Calculated properties

crystal & space group & case & method & result \\
\hline
Sr2Cu(AsO4)2 & C2/m & T = 300 K & r²SCAN & upper cut-off frequency enclosing 50% of the integrated spectral thermal conductivity κ(ω) for 100 nm grains 62 cm-1; upper cut-off frequency enclosing 90% of the integrated spectral thermal conductivity κ(ω) for 100 nm grains 410 cm-1 \\
RbEuMnO3 & Cmcm & - & r2SCAN+U & energy above the ground-state hull 95 meV per atom; ρ 5.09 g/cm³ \\
LaCeTh2N4 & P2/m & - & r²SCAN & volume per atom 17.6 Å³ per atom \\
CaPd2Sn & R-3m & +4.5% uniaxial strain along [1-100] & PET-OMat-S (machine-learned potential) & volume per atom 21.8 Å³ per atom \\
Y6WO12 & R-3 & - & r²SCAN & rms displacement of O along one axis at 0 K 5.5 pm; rms displacement of O along one axis at 300 K 8.0 pm; rms displacement of Y along one axis at 0 K 3.5 pm; rms displacement of Y along one axis at 300 K 6.8 pm; rms displacement of W along one axis at 0 K 2.7 pm; rms displacement of W along one axis at 300 K 5.6 pm \\
Hf3TiCr8 & P3m1 & - & r²SCAN & volume per atom 14.6 Å³ per atom \\
nickel digermanide & Fm-3m & - & r²SCAN & calculated bandgap 0.00 eV \\
LuBi3O6 & R-3 & interstitial H (H_i) & r2SCAN with HSE06 band edges & (-/+) thermodynamic transition level above the valence band edge 2.50 eV; (-/+) thermodynamic transition level below the conduction band edge 0.95 eV \\